Calculated properties

Cu3Au(111) on ZrSi2(001) (C49 structure) by r²SCAN+rVV10 (remark: this method failed its lab check) → work of separation 2.74 J/m², work of adhesion (at most twice the metal's surface energy) 2.74 J/m², contact angle 47 degrees
orthorhombic yttrium platinum silicide YPtSi2 (space group Cmcm) by PET-OMAD-S (machine-learned potential) → volume 17.7 Å³/atom
glassy Si0.57Y0.3Sc0.13O1.233N0.368 by a learned potential → density 3.599 g/cm³, number density 76.803 atoms/nm³, mean coordination of the cations 5.011
Ta7CrFe8Sb8 (space group F-43m), (100) surface by DFT (r2SCAN) → surface energy 2.14 J/m2
RbBO2 (space group R-3c) by DFT (r2SCAN) → highest phonon frequency 1538 cm-1, mean phonon frequency 491 cm-1, Debye temperature of the mean phonon frequency 942 K, widest phonon gap 181 cm-1, zero point energy 91.3 meV/atom, isochoric specific heat at 298 K 0.515 J/(g K)
monoclinic Ba3Ho2Cu2PtO10 (space group C2/m) by DFT (r2SCAN) → bulk modulus 119 GPa
ecandrewsite (ZnTiO3), interstitial oxygen by hybrid DFT (HSE06) → transition level above valence band (+2/+1) 0.89 eV, transition level below conduction band (+2/+1) 3.99 eV, transition level above valence band (+1/0) 1.09 eV, transition level below conduction band (+1/0) 3.79 eV, transition level above valence band (0/-2) 2.81 eV, transition level below conduction band (0/-2) 2.07 eV
monoclinic silver mercury iridium fluoride Ag2HgIrF8 (space group P2/m), 193Ir Mössbauer spectroscopy by DFT (r2SCAN) → isomer shift against Ir metal (Ir) -1.76 mm/s
rhombohedral Ba3Pd7Ga2 intermetallic (space group R-3m) by DFT (r2SCAN) → permittivity at 633 nm (ε1) 1.7, permittivity at 633 nm (ε2) 17
trigonal manganese chromium oxide MnCr2O8 (space group P-3), 300 K by r²SCAN+U+rVV10 → lattice thermal conductivity within one 100 nm grain (a) 5.1 W/(m K), lattice thermal conductivity within one 100 nm grain (b) 5.1 W/(m K), lattice thermal conductivity within one 100 nm grain (c) 1.2 W/(m K)
cubic MgAuGa intermetallic (space group F-43m) by DFT (r2SCAN) → computed band gap 0.00 eV
rhombohedral potassium cadmium phosphide KCd4P3 (space group R-3m) by DFT (r2SCAN) → electrons per atom (filled shells, K 3p) 6.0, band centre from the valence band top (filled shells, K 3p) -14.40 eV, electrons per atom (filled shells, Cd 4d) 10, band centre from the valence band top (filled shells, Cd 4d) -8.88 eV, electrons per atom (filled shells, P 3p) 4.7, band centre from the valence band top (filled shells, P 3p) -2.38 eV
Mg8SSe7 (space group P3m1) by hybrid DFT (HSE06) → computed smallest direct gap 3.727 eV
trigonal lithium thallium zirconium fluoride LiTlZrF6 (space group P312) by DFT (PBEsol) → volume 17.0 Å³/atom
cubic strontium zirconium oxide Sr6ZrO8 (space group Fm-3m) by SevenNet-l3i5 (machine-learned potential) → volume 17.8 Å³/atom
monoclinic Zr8Co2Ni intermetallic (space group C2/m) by DFT (r2SCAN) → field gradient Vzz (Co) 5.40 ×10²¹ V/m², field gradient's asymmetry (Co) 0.58, quadrupole coupling size (Co) 54.8 MHz, highest NQR line (Co) 11.3 MHz, field gradient Vzz (Ni) -2.45 ×10²¹ V/m², field gradient's asymmetry (Ni) 0.64